DFT results

We ran r²SCAN+rVV10 with HSE06 band edges on NaF(100) [Fm-3m] with a TiN(100) [Fm-3m] overlayer (remark: this method failed a lab check: a barrier's change between two metals on one substrate) and found that its electron barrier is 2.19 eV and its hole barrier is 6.64 eV.
We ran r²SCAN+rVV10 with HSE06 band edges on ZrS3 monolayer/Au(111) (remark: this method failed a lab check: a barrier's change between two contacts, against spectra) and found that its electron barrier is 0.172 eV and its hole barrier is 1.852 eV.
When Pm-3m Cu3Au(100) on Pmc21 InGaN2(010) [wurtzite (10-10)] is calculated with r²SCAN+rVV10 with HSE06 band edges (remark: this method failed a lab check: a barrier's change between two metals on one substrate), the electron barrier is 0.27 eV and the hole barrier is 1.32 eV.
When YNiBi(110) [F-43m] with an AuZn(110) [Pm-3m] overlayer is calculated with r²SCAN+rVV10 with HSE06 band edges (remark: this method failed a lab check: a barrier's change between two metals on one substrate), the electron barrier is 0.07 eV and the hole barrier is 0.15 eV.
When LaGe on diamond(110) is calculated with r²SCAN with HSE06 band edges (remark: this method failed its lab check), the electron barrier is 4.00 eV and the hole barrier is 1.29 eV.
We ran r²SCAN with HSE06 band edges on InGaP2(110) with a LaRu2 overlayer (remark: this method failed its lab check) and found that its electron barrier is 0.70 eV and its hole barrier is 1.03 eV.
We ran r²SCAN+rVV10 with HSE06 band edges on Sb(0001) bonded to YVO4(100) (zircon structure) and found that its electron barrier is 0.294 eV.
We ran r²SCAN with HSE06 band edges on AlN(0001) with a Ta3Sb overlayer (remark: this method failed its lab check) and found that its electron barrier is 2.48 eV and its hole barrier is 3.13 eV.